C8H20Br2CoO6 (space group P-1) was studied in r2SCAN+rVV10, where its Curie temperature equals 0.25 K, its mean-field ordering temperature equals 0.71 K, its Curie–Weiss temperature equals 0.71 K and its magnon bandwidth W equals 0.30 meV. Within r²SCAN, Ir2Ba4O9 (space group P-3m1, #164) is found to have a Curie temperature of 235 K, a mean-field ordering temperature of 544 K, a Curie–Weiss temperature of 544 K and a magnon bandwidth W of 274 meV. FeCrVSi (space group F-43m, #216) was studied in r²SCAN, where its Curie temperature equals 623 K, its mean-field ordering temperature equals 876 K, its Curie–Weiss temperature equals -1060 K and its magnon bandwidth W equals 851 meV. Within r2SCAN+U, Mg(VO)4(PO4)4 (space group P1) is found to have a Curie temperature of 0.92 K, a mean-field ordering temperature of 5.7 K, a Curie–Weiss temperature of 5.6 K and a magnon bandwidth W of 5.5 meV. Within r2SCAN+rVV10, orthorhombic ReF6 is found to have a Curie temperature of 6.1 K, a mean-field ordering temperature of 8.2 K, a Curie–Weiss temperature of 8.2 K, a magnon bandwidth W of 6.7 meV, a magnon stiffness of 16 meV Å² and a micromagnetic exchange stiffness of 0.07 pJ/m. PdP3O9 (space group Cc, #9) was studied in r²SCAN, where its Curie temperature equals 5.0 K, its mean-field ordering temperature equals 7.8 K, its Curie–Weiss temperature equals 7.8 K, its magnon bandwidth W equals 8.2 meV, its magnon stiffness equals 16 meV Å² and its micromagnetic exchange stiffness equals 0.04 pJ/m. VCrMn2 (space group Fm-3m) was studied in r²SCAN (remark: may be wrong, to judge by measurements), where its Curie temperature equals 2990 K, its mean-field ordering temperature equals 3800 K, its Curie–Weiss temperature equals -5460 K and its magnon bandwidth W equals 882 meV. Zn2Eu2O2SeS (space group P3m1, #156) was studied in r2SCAN+U, where its Curie temperature equals 16 K, its mean-field ordering temperature equals 21 K, its Curie–Weiss temperature equals 20 K, its magnon bandwidth W equals 2.2 meV, its magnon stiffness equals 5.6 meV Å² and its micromagnetic exchange stiffness equals 0.20 pJ/m.